Calculated properties

Sr5BaO6 [No. 12] | r²SCAN | mean on site force constant (Ba): 111 N/m | mean on site force constant (Sr): 115 N/m | mean on site force constant (O): 83 N/m